DFT results

r2SCAN with HSE06 band edges run on yavapaiite-type BaGe(PO4)2, vacancy on the oxygen sublattice, site multiplicity 4, Wyckoff letter i, coordinates 0.32, 0, 0.88 (remark: further charges may be stable) finished: zero phonon line (electron capture at charge +2) = 3.50 eV, relaxation energy (electron capture at charge +2) = 2.67 eV, mean phonon energy (electron capture at charge +2) = 38 meV, lower bound on the Huang Rhys factor (electron capture at charge +2) = 70.9, classical barrier to nonradiative capture (electron capture at charge +2) = 0.06 eV
r2SCAN+rVV10 with HSE06 band edges run on silver tetrachloroaurate (AgAuCl4) in C2/c, vacancy on the silver sublattice (remark: further charges may be stable) finished: zero phonon line (electron capture at charge 0) = 0.91 eV, relaxation energy (electron capture at charge 0) = 0.33 eV, mean phonon energy (electron capture at charge 0) = 23 meV, lower bound on the Huang Rhys factor (electron capture at charge 0) = 14.6, classical barrier to nonradiative capture (electron capture at charge 0) = 0.25 eV, emission peak if radiative (electron capture at charge 0) = 0.57 eV
r2SCAN+rVV10 with HSE06 band edges run on CdInPS in R3m, P vacancy (remark: further charges may be stable) finished: zero phonon line (hole capture at charge 0) = 1.03 eV, relaxation energy (hole capture at charge 0) = 0.46 eV, mean phonon energy (hole capture at charge 0) = 15 meV, lower bound on the Huang Rhys factor (hole capture at charge 0) = 30.0, classical barrier to nonradiative capture (hole capture at charge 0) = 0.17 eV, emission peak if radiative (hole capture at charge 0) = 0.57 eV
r2SCAN+rVV10 with HSE06 band edges run on leiteite (zinc metaarsenite), hydrogen interstitial (remark: further charges may be stable) finished: zero phonon line (hole capture at charge -1) = 3.27 eV, relaxation energy (hole capture at charge -1) = 1.66 eV, emission peak if radiative (hole capture at charge -1) = 1.60 eV, emission width at 300 K (hole capture at charge -1) = 0.77 eV
r2SCAN with HSE06 band edges run on In2TeO6 in P321, interstitial Te (remark: further charges may be stable) finished: zero phonon line (electron capture at charge +6) = 2.11 eV, relaxation energy (electron capture at charge +6) = 0.80 eV, mean phonon energy (electron capture at charge +6) = 36 meV, lower bound on the Huang Rhys factor (electron capture at charge +6) = 22.0, classical barrier to nonradiative capture (electron capture at charge +6) = 0.54 eV, emission peak if radiative (electron capture at charge +6) = 1.31 eV
r2SCAN with HSE06 band edges run on barium borophosphate (BaBPO5) in P3_221, vacancy on the oxygen sublattice, Wyckoff position 3b (0.96, 0, 1/6) (remark: further charges may be stable) finished: zero phonon line (hole capture at charge +1) = 4.09 eV, relaxation energy (hole capture at charge +1) = 2.44 eV, mean phonon energy (hole capture at charge +1) = 91 meV, lower bound on the Huang Rhys factor (hole capture at charge +1) = 26.8, classical barrier to nonradiative capture (hole capture at charge +1) = 0.28 eV, emission peak if radiative (hole capture at charge +1) = 1.64 eV
r2SCAN+rVV10 with HSE06 band edges run on Ga2TeS2 in Cc, fluorine replacing sulfur, site 4a: 0.19 0.09 0.61 finished: zero phonon line (hole capture at charge -1) = 1.44 eV, relaxation energy (hole capture at charge -1) = 0.64 eV, mean phonon energy (hole capture at charge -1) = 19 meV, lower bound on the Huang Rhys factor (hole capture at charge -1) = 33.3, classical barrier to nonradiative capture (hole capture at charge -1) = 0.25 eV, emission peak if radiative (hole capture at charge -1) = 0.80 eV
r2SCAN with HSE06 band edges run on lithium hydrazinium tetrafluoroberyllate (LiBeN2H5F4) in Pna2_1, sulfur replacing fluorine, site 4a: 0.2 0.89 0.8 finished: zero phonon line (electron capture at charge 0) = 4.58 eV, relaxation energy (electron capture at charge 0) = 1.40 eV, mean phonon energy (electron capture at charge 0) = 125 meV, classical barrier to nonradiative capture (electron capture at charge 0) = 1.81 eV, emission peak if radiative (electron capture at charge 0) = 3.18 eV, emission width at 300 K (electron capture at charge 0) = 0.99 eV
r2SCAN with HSE06 band edges run on orthorhombic scandium(III) molybdate, fluorine replacing oxygen, Wyckoff 8d, x = 0.17, y = 0.36, z = 0.2 (remark: further charges may be stable) finished: zero phonon line (hole capture at charge 0) = 4.09 eV, mean phonon energy (hole capture at charge 0) = 91 meV, emission peak if radiative (hole capture at charge 0) = 2.97 eV
DD-RSH-CAM run on rhombohedral yttrium oxide fluoride in R-3m, vacancy on the oxygen sublattice (remark: further charges may be stable) finished: zero phonon line (hole capture at charge +1) = 5.83 eV, relaxation energy (hole capture at charge +1) = 1.95 eV, mean phonon energy (hole capture at charge +1) = 42 meV, lower bound on the Huang Rhys factor (hole capture at charge +1) = 46.4, classical barrier to nonradiative capture (hole capture at charge +1) = 1.93 eV, emission peak if radiative (hole capture at charge +1) = 3.88 eV
r2SCAN+rVV10 with HSE06 band edges run on Ag2HgSnTe3S in Cm, antimony replacing tin finished: zero phonon line (hole capture at charge 0) = 0.36 eV, relaxation energy (hole capture at charge 0) = 0.13 eV, mean phonon energy (hole capture at charge 0) = 19 meV, lower bound on the Huang Rhys factor (hole capture at charge 0) = 6.6, classical barrier to nonradiative capture (hole capture at charge 0) = 0.11 eV, emission peak if radiative (hole capture at charge 0) = 0.23 eV
r2SCAN+rVV10 with HSE06 band edges run on InS in R3m, S vacancy, site 3a at 0 0 0.5 finished: zero phonon line (hole capture at charge -1) = 1.48 eV, relaxation energy (hole capture at charge -1) = 0.30 eV, mean phonon energy (hole capture at charge -1) = 19 meV, lower bound on the Huang Rhys factor (hole capture at charge -1) = 15.6, classical barrier to nonradiative capture (hole capture at charge -1) = 1.15 eV, emission peak if radiative (hole capture at charge -1) = 1.18 eV
r2SCAN with HSE06 band edges run on Zn2Ge2AsP3 in C2, Ge vacancy finished: zero phonon line (hole capture at charge -2) = 1.35 eV, relaxation energy (hole capture at charge -2) = 0.35 eV, mean phonon energy (hole capture at charge -2) = 21 meV, emission peak if radiative (hole capture at charge -2) = 1.00 eV
r2SCAN+rVV10 with HSE06 band edges run on gallium monosulfide (GaS) in P-6m2, bromine replacing sulfur, crystallographic position 2i, (x, y, z) = (2/3, 1/3, 0.15) finished: zero phonon line (hole capture at charge 0) = 1.67 eV, relaxation energy (hole capture at charge 0) = 0.66 eV, mean phonon energy (hole capture at charge 0) = 21 meV, lower bound on the Huang Rhys factor (hole capture at charge 0) = 31.4, classical barrier to nonradiative capture (hole capture at charge 0) = 0.39 eV, emission peak if radiative (hole capture at charge 0) = 1.01 eV
r2SCAN with HSE06 band edges run on ScAl3N4 in Cm, vacancy on the aluminum sublattice, site 2a: 0.24 0 0.9 finished: zero phonon line (electron capture at charge -1) = 2.75 eV, relaxation energy (electron capture at charge -1) = 0.50 eV, mean phonon energy (electron capture at charge -1) = 65 meV, lower bound on the Huang Rhys factor (electron capture at charge -1) = 7.7, classical barrier to nonradiative capture (electron capture at charge -1) = 2.54 eV, emission peak if radiative (electron capture at charge -1) = 2.25 eV
r2SCAN with HSE06 band edges run on Sr3Ta6Si4O26 in P-62m, titanium replacing tantalum finished: zero phonon line (electron capture at charge 0) = 3.41 eV, relaxation energy (electron capture at charge 0) = 1.50 eV, mean phonon energy (electron capture at charge 0) = 61 meV, lower bound on the Huang Rhys factor (electron capture at charge 0) = 24.6, classical barrier to nonradiative capture (electron capture at charge 0) = 0.61 eV, emission peak if radiative (electron capture at charge 0) = 1.91 eV
r2SCAN with HSE06 band edges run on AgBiF4 in P4/mmm, F vacancy finished: zero phonon line (hole capture at charge -1) = 2.59 eV, relaxation energy (hole capture at charge -1) = 1.23 eV, mean phonon energy (hole capture at charge -1) = 30 meV, lower bound on the Huang Rhys factor (hole capture at charge -1) = 40.9, classical barrier to nonradiative capture (hole capture at charge -1) = 0.37 eV, emission peak if radiative (hole capture at charge -1) = 1.36 eV
DFT-HSE06 run on 6H-zinc monosulfide, sulfur-on-zinc antisite, site 2a: 0 0 0 finished: zero phonon line (hole capture at charge -1) = 2.03 eV, relaxation energy (hole capture at charge -1) = 1.12 eV, mean phonon energy (hole capture at charge -1) = 24 meV, lower bound on the Huang Rhys factor (hole capture at charge -1) = 47.4, classical barrier to nonradiative capture (hole capture at charge -1) = 0.19 eV, emission peak if radiative (hole capture at charge -1) = 0.92 eV
r2SCAN with HSE06 band edges run on high-temperature clinoenstatite (MgSiO3) in C2/c, Mg vacancy, site 4e at 0 0.74 0.25 finished: zero phonon line (electron capture at charge -1) = 3.77 eV, relaxation energy (electron capture at charge -1) = 1.50 eV, mean phonon energy (electron capture at charge -1) = 82 meV, lower bound on the Huang Rhys factor (electron capture at charge -1) = 18.3, classical barrier to nonradiative capture (electron capture at charge -1) = 0.85 eV, emission peak if radiative (electron capture at charge -1) = 2.26 eV
r2SCAN+rVV10 with HSE06 band edges run on barium hexachloroplatinate(IV) (BaPtCl6) in C2/c, chlorine self-interstitial finished: zero phonon line (hole capture at charge -1) = 2.14 eV, relaxation energy (hole capture at charge -1) = 0.85 eV, mean phonon energy (hole capture at charge -1) = 15 meV, lower bound on the Huang Rhys factor (hole capture at charge -1) = 57.0, classical barrier to nonradiative capture (hole capture at charge -1) = 0.50 eV, emission peak if radiative (hole capture at charge -1) = 1.30 eV
r2SCAN with HSE06 band edges run on Y2(CO3)3 in I213, N on O's site, site 24c at 0.0 0.37 0.27 finished: zero phonon line (electron capture at charge 0) = 4.52 eV, relaxation energy (electron capture at charge 0) = 1.79 eV, mean phonon energy (electron capture at charge 0) = 75 meV, lower bound on the Huang Rhys factor (electron capture at charge 0) = 23.9, emission peak if radiative (electron capture at charge 0) = 2.73 eV
r2SCAN+rVV10 with HSE06 band edges run on RbAgSe4 in P212121, As on Se's site, site 4a at 0.14 0.36 0.82 finished: zero phonon line (hole capture at charge -1) = 1.02 eV, relaxation energy (hole capture at charge -1) = 0.25 eV, mean phonon energy (hole capture at charge -1) = 14 meV, lower bound on the Huang Rhys factor (hole capture at charge -1) = 18.1, classical barrier to nonradiative capture (hole capture at charge -1) = 0.58 eV, emission peak if radiative (hole capture at charge -1) = 0.77 eV
r2SCAN with HSE06 band edges run on Ba3Zr2O7 in I4/mmm, interstitial O (remark: further charges may be stable) finished: zero phonon line (electron capture at charge -1) = 2.60 eV, relaxation energy (electron capture at charge -1) = 1.39 eV, mean phonon energy (electron capture at charge -1) = 47 meV, lower bound on the Huang Rhys factor (electron capture at charge -1) = 29.4, classical barrier to nonradiative capture (electron capture at charge -1) = 0.26 eV, emission peak if radiative (electron capture at charge -1) = 1.21 eV
r2SCAN with HSE06 band edges run on rhombohedral β-cuprous thiocyanate, fluorine replacing sulfur (remark: further charges may be stable) finished: zero phonon line (electron capture at charge 0) = 2.37 eV, relaxation energy (electron capture at charge 0) = 0.48 eV, mean phonon energy (electron capture at charge 0) = 53 meV, lower bound on the Huang Rhys factor (electron capture at charge 0) = 9.1, classical barrier to nonradiative capture (electron capture at charge 0) = 1.84 eV, emission peak if radiative (electron capture at charge 0) = 1.88 eV